First-principles data

With DFT-PBEsol, we obtain for a thin (10-10)-oriented layer of ScZr2Zn6 (about 13 Å thick ({11-20} on the underlying hexagonal axes)) a unit-cell edge length a of 3.158 Å, a b lattice parameter of 7.398 Å, a mean nearest-neighbor separation of 2.612 Å and a thickness t measured between outermost atomic centres of 10.92 Å.
Calculations on Sr2YCo2GaO7 [Ima2] with r²SCAN+U yield a calculated bandgap energy of 2.07 eV.
Calculations on Mg2TeSe [R3m] with DFT (r2SCAN) yield an enthalpy of formation of -1.24 eV per atom.
Calculations on skutterudite Sn3Ir2S3 [R-3] with strained cells' stresses (r²SCAN) yield a longitudinal elastic constant c_l (input to AMSET) of 203 GPa.
Calculations on K4NpS5 [I4/m] with r²SCAN+rVV10 yield a valence-band separation E_v1 − E_v2 within the VBM spin channel of 0.09 eV.
Calculations on Ni5InP(101) surface [P4/mmm] (a half-occupied layer of Ni termination above Ni and Ni) with DFT (r2SCAN) yield an isotropic surface stress f (tensile positive) of 0.3 N/m.
With mBEEF, we obtain for α-Sr2VO4 (+2.4% biaxial strain in the (100) plane, other dimensions held) a magnetization M of 0.14 μB per atom.
With DFT (r2SCAN), we obtain for K2NaCa2TiSi7O19(OH) [P-1] a hull distance of 0.0 meV per atom, a cohesion energy of 6.00 eV per atom and a theoretical density of 2.81 g cm⁻³. In the lab, it shows a density of 2.82 g/cm³ (tinaksite).